Calculated properties

Fe5O8 (No. 12) was studied in r²SCAN+U, where its magnetic moment equals 0.31 Bohr magnetons per atom. LiNdP4N8 (No. 62) was studied in r²SCAN, where its elastic shear modulus equals 103 GPa, its elastic modulus (E) equals 254 GPa, its Poisson coefficient equals 0.24, its crystal density equals 4.08 g/cc, its bulk modulus under hydrostatic loading equals 163 GPa and its Ranganathan–Ostoja-Starzewski anisotropy index equals 0.17. Within r²SCAN, Pd5Au2Ga (No. 139) is found to have a magnetic polarization J of 0.036 T and a spin polarization at the Fermi level of -36 %. Within r²SCAN+U+rVV10, Rb2CuCoBr6 (No. 2) is found to have a formation energy from the elements of -1.12 eV per atom. bronze-phase TiO2 (+1.5% strain along the [001] axis, no transverse cell relaxation) was studied in GFN1-xTB (tight binding), where its theoretical E_g equals 2.08 eV. As measured, TiO2 (TiO2 (B), C2/m) has a band gap of 3.0 eV (n-type). Within r²SCAN+rVV10 shifted to the HSE06 gap, C13H16N2O5 (No. 2) is found to have a lowest photon energy with direct absorption coefficient α_dir ≥ 1 μm⁻¹ of 3.46 eV, a theoretical onset energy in excess of the band gap E_g of 0.00 eV, a lowest photon energy with direct absorption coefficient α_dir ≥ 10 μm⁻¹ of 4.35 eV, a direct-transition absorption coefficient α(589 nm) of 0.00 per μm and a maximum theoretical PV efficiency for a 0.5-micrometer-thick absorber (direct absorption only) of 1.1 %. Within PBEsol, RaPo (Pm-3m) is found to have a theoretical minimum vertical gap between the valence and conduction bands of 0.75 eV. Cu8O7 (Cm) (at 300 K) was studied in r²SCAN, where its Λ_median of heat-carrying phonons equals 46 nm, its median group velocity of heat-carrying phonons equals 3.2 km/s and its median phonon lifetime (heat-carrying modes) equals 14 ps. Y4NiZn3 (No. 123) was studied in r²SCAN, where its elastic modulus c11 equals 113 GPa, its elastic modulus c12 equals 48.0 GPa, its elastic modulus c13 equals 51.2 GPa, its elastic modulus c33 equals 103 GPa, its elastic modulus c44 equals 38.3 GPa and its elastic modulus c66 equals 43.9 GPa. RbVO2(SO4) (No. 19) was studied in r²SCAN (remark: signs depend on the cell's orientation), where its piezoelectric constant d14 equals -5.2 pC/N, its piezoelectric constant d25 equals -1.1 pC/N and its piezoelectric constant d36 equals 0.6 pC/N. Within r²SCAN, La2O2(SO4) (No. 15) is found to have an elastic shear modulus of 41.4 GPa, an elastic modulus (E) of 110 GPa, a Poisson coefficient of 0.33, a crystal density of 5.44 g/cc, a bulk modulus under hydrostatic loading of 111 GPa and a Ranganathan–Ostoja-Starzewski anisotropy index of 0.45. When it is measured, the density is 5.56 g/cm³ (directly measured, not X-ray density). Hf3ZrGe4Sb4 (No. 107) was studied in r²SCAN+SOC, where its formation energy from the elements equals -0.55 eV per atom. Within HSE06, Ga on N's site in Ga7BN8 (Cm) (site 4b at 0.08 0.28 0.53) (remark: further charges may be stable) is found to have a zero-phonon line energy E_ZPL for capture of a hole by the defect with charge +1 of 1.85 eV, an E_rel (h⁺ capture at q = +1) of 0.84 eV, a mean phonon energy of the q → q + 1 hole-capture transition with q = +1 of 50 meV, a lower-bound estimate of the Huang–Rhys parameter S for hole trapping in charge state +1 of 16.8, a classical hole capture barrier from the configuration coordinate diagram (initial charge +1) of 0.30 eV and an emission peak energy for radiative hole capture in charge state +1 of 1.01 eV. Within r²SCAN+rVV10, the ScTaO4(010) (P2/c)/Rb2PtC2(11-20) (P-3m1) interface is found to have an interfacial work of separation of 0.80 J/m2, a smallest cross-interface atomic separation of 2.70 Å and a dipole potential step across the interface of 1.14 eV. Pt4Zn4Ga3 (No. 71) was studied in r²SCAN, where its interband ε_2 at 3 eV equals 11 and its interband ε_2 at 5 eV equals 8.2. Within r²SCAN, full-Heusler Ru2TiGa (remark: metallic, and in good metals electrons carry most of the heat) is found to have a κ_e (Wiedemann–Franz, 300 K) of 29 W/m-K, a B/G of 2.36, a longitudinal speed of sound of 6.17 km/s, a S-wave velocity V_S of 3.21 km/s, a Debye-averaged speed of sound of 3.60 km/s, a Debye characteristic temperature of 445 K and a κ_ph,min of 1.2 W/m-K.